Calculated properties

| crystal | symmetry | functional | result |
|---|---|---|---|
| Ag2 Ba2 F7 | C2/m, No. 12 | DFT-r2SCAN | effective mass mn* for electrons 17° away from [10−1] 19 m_0; electron mass parallel to the b-axis 23 m_0 |
| C8H10FN3O5 | P21 | r²SCAN+rVV10 | electron effective mass along [100] 2.6 m_0; electron effective mass perpendicular to the ab plane 49 m_0 |
| Cs1 F7 Sc2 | Cmmm, No. 65 | DFT-r2SCAN | electron mass parallel to the c-axis 1.4 m_0; electron mass parallel to the b-axis 3.6 m_0; electron effective mass along [100] 9.6 m_0 |
| Bi1 Ga1 S3 | Ama2, No. 40 | r²SCAN+rVV10 | electron effective mass along [100] 0.27 m_0; electron mass parallel to the b-axis 0.28 m_0; electron mass parallel to the c-axis 0.88 m_0 |
| Ba1 Er2 S4 | Pnma, No. 62 | DFT-r2SCAN | electron mass parallel to the b-axis 0.29 m_0; electron mass parallel to the c-axis 0.63 m_0; electron effective mass along [100] 1.0 m_0 |
| ordered Cs0.5K0.5C2N3 | C2/c, No. 15 | DFT-r2SCAN | electron effective mass along a direction 19° from [100] 0.61 m_0; effective electron mass at 19° to the ab-plane normal 0.71 m_0; electron mass parallel to the b-axis 0.83 m_0 |
| LiAgPu2S4 | P2/m | DFT-r2SCAN | electron mass parallel to the b-axis 5.8 m_0; effective electron mass at 13° to the ab-plane normal 10 m_0; electron effective mass along a direction 13° from [100] 30 m_0 |
| F6 Hg3 Mo1 Te2 | C2/m, No. 12 | r²SCAN+U+rVV10 | electron mass parallel to the b-axis 0.51 m_0; conduction-band effective mass at 27° from the c axis 0.96 m_0; effective mass mn* for electrons 17° away from [101] 3.6 m_0 |
| C13H10Cl2O3S | P-1 | r²SCAN+rVV10 | effective electron mass at 13° to the ab-plane normal 4.7 m_0; me* at 5° from the (100) plane normal 6.7 m_0; electron effective mass me* (6° off the b-axis) 26 m_0 |
| BaGdAuSe2S | Cmcm | r²SCAN+rVV10 | electron effective mass along [100] 0.60 m_0; electron mass parallel to the c-axis 1.2 m_0; electron mass parallel to the b-axis 1.2 m_0 |
| NpO2Cl | P21/m | r²SCAN+rVV10 | electron mass parallel to the b-axis 2.7 m_0; electron effective mass along [100] 2.7 m_0 |
| ordered Hg0.5Zn0.5S | Cm, No. 8 | DFT-r2SCAN | conduction-band effective mass at 25° from the c axis 0.12 m_0; electron mass parallel to the b-axis 0.12 m_0; me* at 25° from the (100) plane normal 0.13 m_0 |
| C39H31NO4S | P1 | r²SCAN+rVV10 | electron effective mass me* (3° off the b-axis) 4.6 m_0; electron effective mass along a direction 6° from [100] 9.3 m_0 |
| Ag1 Sc1 Te2 | R-3m, No. 166 | r²SCAN+rVV10 | electron eff. mass (ab plane) 0.88 m_0; electron mass parallel to the c-axis 0.68 m_0 |
| In5AtBr4 | C2/m | r²SCAN+rVV10 | electron effective mass along [100] 0.23 m_0; electron mass parallel to the b-axis 0.27 m_0; electron effective mass perpendicular to the ab plane 1.9 m_0 |
| As1 Rb2 Tl1 | P21/m, No. 11 | r²SCAN+rVV10 | electron effective mass along a direction 14° from [100] 0.35 m_0; electron mass parallel to the b-axis 0.47 m_0; effective electron mass at 14° to the ab-plane normal 0.87 m_0 |